DFT results

UMn (Fd-3m), (110) slab by r²SCAN => vacuum work function 3.88 eV
Sc5Co2In4 (Pbam), (100) surface, 11.2 Å film by SG4 => vacuum work function 3.51 eV
FeCo₃Ni₂ (C2/m), (100) slab, 10.4 Å slab by r²SCAN => vacuum work function 4.48 eV
ZrCoP (Pnma), (100) slab, top layer Zr, then Co by r²SCAN => vacuum work function 3.09 eV